Calculated properties

## cubic gadolinium oxide (110)/cubic magnesium germanide (110) junction
r²SCAN+rVV10 results
work of separation (WoS): 1.19 J m⁻²
closest atomic contact across the interface: 1.97 Å
interface dipole potential step ΔV: -2.21 eV